Q: What does r2SCAN give for AgBiNb6 (space group Cmcm, orthorhombic)?
A: The magnetic moment per formula unit is 0.00 μB.

Task: estimate the PBE result for Hf2NiZn3 (space group P63/mmc).
Answer: magnetic moment per formula unit 0.00 μB

Task: estimate the r2SCAN result for AsEuNSn (space group P3m1, trigonal) (remark: another spin order may be lower).
Answer: magnetic moment per formula unit 7.11 μB

Q: What does r²SCAN+rVV10 give for BiSe3Y (space group R3m, rhombohedral)?
A: The magnetic moment per formula unit is 0.00 μB.

Task: estimate the r²SCAN+rVV10 result for In4(P2S6)3 (space group P21/c).
Answer: magnetic moment per formula unit 0.00 μB

Q: What does r2SCAN give for HfZrOsAu2 (space group I4mm) (remark: the magnetic order is undecided)?
A: The magnetic moment per formula unit is 0.1 μB.

Q: What does r2SCAN give for In5PdSc6 (space group Cmmm, orthorhombic)?
A: The magnetic moment per formula unit is 0.00 μB.

Task: estimate the PBEsol result for Li2O4W(IV).
Answer: magnetic moment per formula unit 0.00 μB

Task: estimate the r2SCAN result for Mg2PRh (space group Fm-3m, cubic).
Answer: magnetic moment per formula unit 0.00 μB

Task: estimate the r2SCAN result for rhombohedral FLaO.
Answer: magnetic moment per formula unit 0.00 μB

Q: What does r2SCAN give for Cr3FeTa2 (space group P63/mmc, hexagonal)?
A: The magnetic moment per formula unit is 0.00 μB.

Task: estimate the r2SCAN result for La2Ga6Al (space group P-3m1).
Answer: magnetic moment per formula unit 0.00 μB

Q: What does r2SCAN give for Ti5Ag (space group Cmmm)?
A: The magnetic moment per formula unit is 0.00 μB.

Task: estimate the r²SCAN+rVV10 result for CdCs2GeSe4 (space group C2/c, monoclinic).
Answer: magnetic moment per formula unit 0.00 μB

Q: What does r2SCAN give for Ir2Pt (space group P-3m1)?
A: The magnetic moment per formula unit is 0.00 μB.

Task: estimate the HSE06 result for CsLiLu2O4 (space group R-3m, rhombohedral).
Answer: magnetic moment per formula unit 0.00 μB

Q: What does optB88-vdW give for CoFeMnPt (space group Imm2, orthorhombic)?
A: The magnetic moment per formula unit is 0.00 μB.

Q: What does r2SCAN give for Ir2MgS4 (space group Fd-3m, cubic)?
A: The magnetic moment per formula unit is 0.00 μB.

Q: What does r²SCAN+rVV10 give for Sr6N3HI2 (space group P-3m1)?
A: The magnetic moment per formula unit is 0.00 μB.

Task: estimate the r2SCAN result for TcO(SeO3)·H2O (space group P21, monoclinic).
Answer: magnetic moment per formula unit 0.00 μB

Task: estimate the r²SCAN+rVV10 result for KAgTe2 (space group I4/mmm).
Answer: magnetic moment per formula unit 0.00 μB

Task: estimate the SOGGA11 result for Co2Pt (space group P-3m1, trigonal).
Answer: magnetic moment per formula unit 3.76 μB

Task: estimate the r²SCAN+rVV10 result for Cl3RbSn (space group P21/c, monoclinic).
Answer: magnetic moment per formula unit 0.00 μB

Task: estimate the r2SCAN result for ScOF (space group R-3m).
Answer: magnetic moment per formula unit 0.00 μB